[r2SCAN + SOC] defect chalcopyrite CdIn2Te4, p-type carriers: thermoelectric power at 300 K and a carrier density of 1e+18 cm⁻³ = 403 uV/K, thermoelectric power at 300 K and a carrier density of 1e+19 cm⁻³ = 232 uV/K, thermoelectric power at 300 K and a carrier density of 1e+20 cm⁻³ = 118 uV/K, thermoelectric power at 300 K and a carrier density of 1e+21 cm⁻³ = 36 uV/K
[r2SCAN + SOC] Ca3W2N6 (I4/mmm), negative charge carriers (e⁻) (remark: The undoped crystal's own electrons and holes change the coefficient by 10 μV/K or more up to 10²⁰ per cm³ at 300 K, up to 10²¹ at 600 K and up to 10²¹ at 900 K, and the second set's often at heavier doping and lower temperature too. Those values, of which some even have their sign reversed, hang on the overlap, and on giving electrons and holes the same relaxation time. r2SCAN can close a real gap. HSE06 gives these bands no gap): thermoelectric power at 300 K and a carrier density of 1e+18 cm⁻³ = 3 uV/K, thermoelectric power at 300 K and a carrier density of 1e+19 cm⁻³ = 3 uV/K, thermoelectric power at 300 K and a carrier density of 1e+21 cm⁻³ = -1 uV/K
[r2SCAN + SOC] SrSiO3 (P-1), holes: thermoelectric power at 300 K and a carrier density of 1e+18 cm⁻³ = 692 uV/K, thermoelectric power at 300 K and a carrier density of 1e+19 cm⁻³ = 494 uV/K, thermoelectric power at 300 K and a carrier density of 1e+20 cm⁻³ = 295 uV/K, thermoelectric power at 300 K and a carrier density of 1e+21 cm⁻³ = 94 uV/K
[HSE06 + SOC] orthorhombic Ga2Se3, negative charge carriers (e⁻): thermoelectric power at 300 K and a carrier density of 1e+18 cm⁻³ = -267 uV/K, thermoelectric power at 300 K and a carrier density of 1e+19 cm⁻³ = -103 uV/K, thermoelectric power at 300 K and a carrier density of 1e+20 cm⁻³ = -52 uV/K
[HSE06 + SOC] ordered Mg0.2Cd0.8Te (I-4m2), p-type carriers: thermoelectric power at 300 K and a carrier density of 1e+18 cm⁻³ = 476 uV/K, thermoelectric power at 300 K and a carrier density of 1e+19 cm⁻³ = 282 uV/K, thermoelectric power at 300 K and a carrier density of 1e+20 cm⁻³ = 110 uV/K, thermoelectric power at 300 K and a carrier density of 1e+21 cm⁻³ = 27 uV/K
[r2SCAN + SOC] PbFCl-type SrClF, p-type carriers (remark: The holes are so heavy that they may hop rather than move in bands, which the calculation assumes): thermoelectric power at 300 K and a carrier density of 1e+18 cm⁻³ = 734 uV/K, thermoelectric power at 300 K and a carrier density of 1e+19 cm⁻³ = 536 uV/K, thermoelectric power at 300 K and a carrier density of 1e+20 cm⁻³ = 340 uV/K, thermoelectric power at 300 K and a carrier density of 1e+21 cm⁻³ = 165 uV/K
[HSE06 + SOC] K2SrBe2F8 (R-3m), negative charge carriers (e⁻): thermoelectric power at 300 K and a carrier density of 1e+18 cm⁻³ = -419 uV/K, thermoelectric power at 300 K and a carrier density of 1e+19 cm⁻³ = -227 uV/K, thermoelectric power at 300 K and a carrier density of 1e+20 cm⁻³ = -76 uV/K
[HSE06 + SOC] Mg2Al2Te2S3 (P-3m1), electrons: thermoelectric power at 300 K and a carrier density of 1e+18 cm⁻³ = -499 uV/K, thermoelectric power at 300 K and a carrier density of 1e+19 cm⁻³ = -305 uV/K, thermoelectric power at 300 K and a carrier density of 1e+20 cm⁻³ = -139 uV/K, thermoelectric power at 300 K and a carrier density of 1e+21 cm⁻³ = -37 uV/K
[HSE06 + SOC] ordered ZnSe0.5S0.5 (P3m1), p-type carriers: thermoelectric power at 300 K and a carrier density of 1e+18 cm⁻³ = 429 uV/K, thermoelectric power at 300 K and a carrier density of 1e+19 cm⁻³ = 239 uV/K, thermoelectric power at 300 K and a carrier density of 1e+20 cm⁻³ = 101 uV/K, thermoelectric power at 300 K and a carrier density of 1e+21 cm⁻³ = 42 uV/K
[r2SCAN + SOC] BaHI (P4/nmm), negative charge carriers (e⁻): thermoelectric power at 300 K and a carrier density of 1e+18 cm⁻³ = -406 uV/K, thermoelectric power at 300 K and a carrier density of 1e+19 cm⁻³ = -215 uV/K, thermoelectric power at 300 K and a carrier density of 1e+20 cm⁻³ = -69 uV/K
[r2SCAN + SOC] paraelectric LiNbO3, negative charge carriers (e⁻): thermoelectric power at 300 K and a carrier density of 1e+18 cm⁻³ = -628 uV/K, thermoelectric power at 300 K and a carrier density of 1e+19 cm⁻³ = -431 uV/K, thermoelectric power at 300 K and a carrier density of 1e+20 cm⁻³ = -241 uV/K, thermoelectric power at 300 K and a carrier density of 1e+21 cm⁻³ = -87 uV/K
[r2SCAN + SOC] ordered In0.25Al0.75P (P-43m), p-type carriers: thermoelectric power at 300 K and a carrier density of 1e+18 cm⁻³ = 597 uV/K, thermoelectric power at 300 K and a carrier density of 1e+19 cm⁻³ = 400 uV/K, thermoelectric power at 300 K and a carrier density of 1e+20 cm⁻³ = 214 uV/K, thermoelectric power at 300 K and a carrier density of 1e+21 cm⁻³ = 69 uV/K
[r2SCAN + SOC] HfSiSe (P4/nmm), p-type carriers (remark: The undoped crystal's own electrons and holes change the coefficient by 10 μV/K or more up to 10²¹ per cm³ at 300 K, up to 10²¹ at 600 K and up to 10²¹ at 900 K, and the second set's often at heavier doping and lower temperature too. Those values, of which some even have their sign reversed, hang on the overlap, and on giving electrons and holes the same relaxation time. r2SCAN can close a real gap. HSE06 gives these bands no gap): thermoelectric power at 300 K and a carrier density of 1e+18 cm⁻³ = -4 uV/K, thermoelectric power at 300 K and a carrier density of 1e+19 cm⁻³ = -4 uV/K
[HSE06 + SOC] PbBi4Te7 (P-3m1), electrons: thermoelectric power at 300 K and a carrier density of 1e+18 cm⁻³ = -101 uV/K, thermoelectric power at 300 K and a carrier density of 1e+19 cm⁻³ = -161 uV/K, thermoelectric power at 300 K and a carrier density of 1e+20 cm⁻³ = -40 uV/K
[HSE06 + SOC] RbSr(CO3)F (P-6m2), negative charge carriers (e⁻): thermoelectric power at 300 K and a carrier density of 1e+18 cm⁻³ = -420 uV/K, thermoelectric power at 300 K and a carrier density of 1e+19 cm⁻³ = -228 uV/K, thermoelectric power at 300 K and a carrier density of 1e+20 cm⁻³ = -77 uV/K
[r2SCAN + SOC] ZnHfN2 (I-42d), negative charge carriers (e⁻): thermoelectric power at 300 K and a carrier density of 1e+18 cm⁻³ = -438 uV/K, thermoelectric power at 300 K and a carrier density of 1e+19 cm⁻³ = -244 uV/K, thermoelectric power at 300 K and a carrier density of 1e+20 cm⁻³ = -85 uV/K, thermoelectric power at 300 K and a carrier density of 1e+21 cm⁻³ = -29 uV/K
[HSE06 + SOC] Sr2Zn2O2TeS (P3m1), negative charge carriers (e⁻): thermoelectric power at 300 K and a carrier density of 1e+18 cm⁻³ = -344 uV/K, thermoelectric power at 300 K and a carrier density of 1e+19 cm⁻³ = -162 uV/K, thermoelectric power at 300 K and a carrier density of 1e+20 cm⁻³ = -51 uV/K
[r2SCAN + SOC] pyrite-type PdSb2, p-type carriers (remark: The undoped crystal's own electrons and holes change the coefficient by 10 μV/K or more up to 10²¹ per cm³ at 300 K, up to 10²¹ at 600 K and up to 10²¹ at 900 K, and the second set's often at heavier doping and lower temperature too. Those values hang on the overlap, and on giving electrons and holes the same relaxation time. HSE06 gives these bands no gap): thermoelectric power at 300 K and a carrier density of 1e+18 cm⁻³ = 21 uV/K, thermoelectric power at 300 K and a carrier density of 1e+19 cm⁻³ = 21 uV/K, thermoelectric power at 300 K and a carrier density of 1e+20 cm⁻³ = 21 uV/K, thermoelectric power at 300 K and a carrier density of 1e+21 cm⁻³ = 18 uV/K
[HSE06 + SOC] In6S7 (P21/m), p-type carriers: thermoelectric power at 300 K and a carrier density of 1e+18 cm⁻³ = 399 uV/K, thermoelectric power at 300 K and a carrier density of 1e+19 cm⁻³ = 209 uV/K, thermoelectric power at 300 K and a carrier density of 1e+20 cm⁻³ = 71 uV/K
[HSE06 + SOC] Cu3Mg2SbO6 (R-3c), negative charge carriers (e⁻): thermoelectric power at 300 K and a carrier density of 1e+18 cm⁻³ = -431 uV/K, thermoelectric power at 300 K and a carrier density of 1e+19 cm⁻³ = -238 uV/K, thermoelectric power at 300 K and a carrier density of 1e+20 cm⁻³ = -84 uV/K
[r2SCAN + SOC] Ag2MgSnTe4 (I-4), negative charge carriers (e⁻) (remark: The undoped crystal's own electrons and holes change the coefficient by 10 μV/K or more up to 10¹⁸ per cm³ at 600 K and up to 10¹⁹ at 900 K, and the second set's often at heavier doping and lower temperature too. Those values hang on the gap, and on giving electrons and holes the same relaxation time. r2SCAN usually makes a gap too narrow. HSE06 gives these bands a gap of 0.89 eV): thermoelectric power at 300 K and a carrier density of 1e+18 cm⁻³ = -292 uV/K, thermoelectric power at 300 K and a carrier density of 1e+19 cm⁻³ = -170 uV/K, thermoelectric power at 300 K and a carrier density of 1e+20 cm⁻³ = -74 uV/K, thermoelectric power at 300 K and a carrier density of 1e+21 cm⁻³ = -28 uV/K
[r2SCAN + SOC] Ag2SnSiS4 (Pmn21), p-type carriers: thermoelectric power at 300 K and a carrier density of 1e+18 cm⁻³ = 610 uV/K, thermoelectric power at 300 K and a carrier density of 1e+19 cm⁻³ = 413 uV/K, thermoelectric power at 300 K and a carrier density of 1e+20 cm⁻³ = 222 uV/K, thermoelectric power at 300 K and a carrier density of 1e+21 cm⁻³ = 61 uV/K
[r2SCAN + SOC] Ga3AlP4 (P-43m), electrons: thermoelectric power at 300 K and a carrier density of 1e+18 cm⁻³ = -517 uV/K, thermoelectric power at 300 K and a carrier density of 1e+19 cm⁻³ = -321 uV/K, thermoelectric power at 300 K and a carrier density of 1e+20 cm⁻³ = -143 uV/K, thermoelectric power at 300 K and a carrier density of 1e+21 cm⁻³ = -49 uV/K
[HSE06 + SOC] MgPSeS2 (C2/m), electrons: thermoelectric power at 300 K and a carrier density of 1e+18 cm⁻³ = -538 uV/K, thermoelectric power at 300 K and a carrier density of 1e+19 cm⁻³ = -342 uV/K, thermoelectric power at 300 K and a carrier density of 1e+20 cm⁻³ = -162 uV/K, thermoelectric power at 300 K and a carrier density of 1e+21 cm⁻³ = -44 uV/K